Computed values

formula  system  functional  remark  result
a-Ga40O60  Ti interstitial defect (Ti_{i}), site-averaged  HSE06  this method missed its lab check; a learned potential made the glass; only 1 of 6 sites gave a value  vertical CTL (0 → +1) vs. VBM 3.39 eV; Ec − E_vert(0→+1) 0.31 eV
amorphous SiO2  Ag on Si's site, mean over sites  HSE06  this method missed its lab check; a learned potential made the glass; HSE06 spreads holes too much in silica  vertical CTL (-1 → 0) vs. VBM 1.13 eV; Ec − E_vert(-1→0) 6.36 eV; vertical CTL (-1 → -2) vs. VBM 6.17 eV; Ec − E_vert(-1→-2) 1.32 eV